DFT results

Formula & Space group & System & Theory & Remark & Result \\
\hline
Ca₃As₂P & P6̄2m & - & r²SCAN & - & lowest optical phonon frequency at Γ (imaginary shown as negative) 92.91 1/cm \\
CoRuF6 & R-3 & at 3 GPa & SevenNet-0 (machine-learned potential) & - & lowest optical phonon frequency at Γ (imaginary shown as negative) 118.2 1/cm \\
BaPdTe & F-43m & - & PBEsol & - & lowest optical phonon frequency at Γ (imaginary shown as negative) 55.09 1/cm \\
CaNi₄O₈ & R3̄m & under uniaxial strain of -1.5% in the [0001] direction & PET-OMat-S (machine-learned potential) & - & lowest optical phonon frequency at Γ (imaginary shown as negative) 126.8 1/cm \\
CaLaAu₂As₂ & P3̄m1 & - & r²SCAN & - & lowest optical phonon frequency at Γ (imaginary shown as negative) 54.74 1/cm \\
MgPt₅ & Cmmm & - & r²SCAN & - & lowest optical phonon frequency at Γ (imaginary shown as negative) 89.15 1/cm \\
ε-Fe & - & - & LDA & - & lowest optical phonon frequency at Γ (imaginary shown as negative) 255.5 1/cm \\
HgRhNiIn & F4̄3m & - & MACE-MPA-0 (machine-learned potential) & - & lowest optical phonon frequency at Γ (imaginary shown as negative) 114.9 1/cm \\
CsBa2F5 & I4/mmm & - & PET-MAD-S 1.6 (machine-learned potential) & - & lowest optical phonon frequency at Γ (imaginary shown as negative) -73.70 1/cm \\
YRu₂Ga₂C & P4/mmm & - & HSE06 & - & lowest optical phonon frequency at Γ (imaginary shown as negative) 106.5 1/cm \\
TaMo₆ & R3̄m & (0001) in-plane biaxial strain of -1% & EAM (force field) & - & lowest optical phonon frequency at Γ (imaginary shown as negative) 142.1 1/cm \\
Sn₂Ge₃S₂Te₃ & Cm & under uniaxial strain of -0.5% in the [100] direction & HSE06 & - & lowest optical phonon frequency at Γ (imaginary shown as negative) 34.21 1/cm \\
La₂PdIrMg₄ & Amm2 & in the La₂PdIrIn₄ lattice & PBEsol & - & lowest optical phonon frequency at Γ (imaginary shown as negative) 56.78 1/cm \\
MgO2 & Pa-3 & -3% biaxial strain in the (001) plane & r²SCAN & - & lowest optical phonon frequency at Γ (imaginary shown as negative) 217.0 1/cm; mean phonon thermal conductivity κph at a temperature of 300 K 40.48 W/(m K); average κL at 300 K (isotopically pure) 42.71 W/(m K) \\
MgIn3O & Pm-3m & - & MACE-MPA-0 (machine-learned potential) & - & lowest optical phonon frequency at Γ (imaginary shown as negative) 54.46 1/cm \\
BaPtCd₃ & I4mm & - & BLYP & - & lowest optical phonon frequency at Γ (imaginary shown as negative) 54.79 1/cm \\
CaAg₄Sb₂ & R3̄m & - & r²SCAN & - & lowest optical phonon frequency at Γ (imaginary shown as negative) 45.91 1/cm \\
Ga₅Al₃TeSe₇ & P3m1 & (0001)-plane biaxial strain: -2.25%, cell clamped out of plane & HSE06+D3(BJ) & - & lowest optical phonon frequency at Γ (imaginary shown as negative) 16.33 1/cm \\
Na3VS2Se2 & Cmm2 & - & r²SCAN & - & lowest optical phonon frequency at Γ (imaginary shown as negative) 32.66 1/cm; orientationally averaged electronic relative permittivity εr,∞ 2.434; polarization-averaged long-wavelength refractive index 1.560 \\
Sc₄FeSeS₂ & P2/m & - & SevenNet-l3i5 (machine-learned potential) & - & lowest optical phonon frequency at Γ (imaginary shown as negative) 46.95 1/cm \\
Sb3Ga2P2As3 & Cm & - & SevenNet-0 (machine-learned potential) & doubtful: it relaxed to a cell whose proportions differ from the given one's by over 8% & lowest optical phonon frequency at Γ (imaginary shown as negative) 21.24 1/cm \\
PbGe₈Si₃ & P3m1 & applied [11̄00]–[112̄0] shear of +2.25% & GFN1-xTB (tight binding) & - & lowest optical phonon frequency at Γ (imaginary shown as negative) 19.77 1/cm \\
C6BrI2N3O6 & C2 & - & rVV10 & - & lowest optical phonon frequency at Γ (imaginary shown as negative) 24.95 1/cm \\
AuZn₅ & Cmmm & - & MACE-MPA-0 (machine-learned potential) & - & lowest optical phonon frequency at Γ (imaginary shown as negative) 56.43 1/cm \\